DFT results

Calculations on orthorhombic K2S3 [No. 36] with DFT (r2SCAN) yield a Kurtz–Perry effective second-harmonic generation coefficient dKP of 36.0 pm/V, a maximum SHG coefficient d for parallel pump and harmonic polarizations of 58.3 pm/V and a Miller's delta of 1.533 pm/V.
Calculations on orthorhombic ZnBaF4 [No. 36] with DFT (r2SCAN) yield a Kurtz–Perry effective second-harmonic generation coefficient dKP of 0.05 pm/V, a maximum SHG coefficient d for parallel pump and harmonic polarizations of 0.08 pm/V and a Miller's delta of 0.019 pm/V.
With DFT (r2SCAN), we obtain for rhombohedral Tl3AsSe3 [No. 160] a Kurtz–Perry effective second-harmonic generation coefficient dKP of 73.3 pm/V, a maximum SHG coefficient d for parallel pump and harmonic polarizations of 94.8 pm/V and a Miller's delta of 0.084 pm/V.
Calculations on tetragonal TiCu4S4 [No. 121] with DFT (r2SCAN) yield a Kurtz–Perry effective second-harmonic generation coefficient dKP of 91.6 pm/V, a maximum SHG coefficient d for parallel pump and harmonic polarizations of 125 pm/V and a Miller's delta of 0.170 pm/V.
Calculations on orthorhombic Se [No. 20] with DFT (r2SCAN) yield a Kurtz–Perry effective second-harmonic generation coefficient dKP of 33.7 pm/V, a maximum SHG coefficient d for parallel pump and harmonic polarizations of 46.0 pm/V and a Miller's delta of 0.103 pm/V.
Calculations on rhombohedral Ag2GeTeO6 [No. 146] with DFT (r2SCAN) yield a Kurtz–Perry effective second-harmonic generation coefficient dKP of 3.68 pm/V, a maximum SHG coefficient d for parallel pump and harmonic polarizations of 7.32 pm/V and a Miller's delta of 0.096 pm/V.
With DFT (r2SCAN), we obtain for monoclinic InSbSe [No. 8] a Kurtz–Perry effective second-harmonic generation coefficient dKP of 72.5 pm/V, a maximum SHG coefficient d for parallel pump and harmonic polarizations of 132 pm/V and a Miller's delta of 0.054 pm/V.
With DFT (r2SCAN), we obtain for monoclinic TiRb2Si6O15 [No. 9] a Kurtz–Perry effective second-harmonic generation coefficient dKP of 0.22 pm/V, a maximum SHG coefficient d for parallel pump and harmonic polarizations of 0.49 pm/V and a Miller's delta of 0.049 pm/V.